Simulation summary

## La6RuIrPt2 (R3)
r²SCAN results
reflectivity at 450 nm: 44 %
reflectivity at 550 nm: 49 %
reflectivity at 633 nm: 50 %
reflectivity at 650 nm: 51 %

## Ni3Ge2 (Pmma)
r²SCAN results
reflectivity at 450 nm: 41 %
reflectivity at 550 nm: 52 %
reflectivity at 633 nm: 58 %
reflectivity at 650 nm: 59 %

## YZrGa3 (Cmcm)
r²SCAN results
reflectivity at 450 nm: 42 %
reflectivity at 550 nm: 46 %
reflectivity at 633 nm: 49 %
reflectivity at 650 nm: 49 %

## Cs(NH3)2Te (C2/c)
r2SCAN+rVV10 results
reflectivity at 450 nm: 16 %
reflectivity at 550 nm: 9 %
reflectivity at 633 nm: 9 %
reflectivity at 650 nm: 15 %

## Sr2Zn4InSi3 (P-4m2)
r²SCAN results
reflectivity at 450 nm: 54 %
reflectivity at 550 nm: 48 %
reflectivity at 633 nm: 48 %
reflectivity at 650 nm: 47 %

## YCr2O6 (P-31m)
r2SCAN+U results
reflectivity at 450 nm: 15 %
reflectivity at 550 nm: 16 %
reflectivity at 633 nm: 19 %
reflectivity at 650 nm: 20 %

## TiPd5Au6 (Cmmm)
r²SCAN results
reflectivity at 450 nm: 60 %
reflectivity at 550 nm: 64 %
reflectivity at 633 nm: 64 %
reflectivity at 650 nm: 65 %

## MgTiRhPt (F-43m)
r²SCAN results
reflectivity at 450 nm: 48 %
reflectivity at 550 nm: 46 %
reflectivity at 633 nm: 46 %
reflectivity at 650 nm: 46 %

## AuNbSe2 (P6_3/mmc)
r²SCAN results
reflectivity at 450 nm: 37 %
reflectivity at 550 nm: 33 %
reflectivity at 633 nm: 36 %
reflectivity at 650 nm: 37 %

## Ti3IrN (Imma)
r²SCAN results
reflectivity at 450 nm: 43 %
reflectivity at 550 nm: 44 %
reflectivity at 633 nm: 49 %
reflectivity at 650 nm: 50 %

## NbPt5Al (P4/mmm)
r²SCAN results
reflectivity at 450 nm: 66 %
reflectivity at 550 nm: 59 %
reflectivity at 633 nm: 59 %
reflectivity at 650 nm: 59 %

## Sr2Au7Ga (P-4m2)
r²SCAN results
reflectivity at 450 nm: 43 %
reflectivity at 550 nm: 56 %
reflectivity at 633 nm: 67 %
reflectivity at 650 nm: 67 %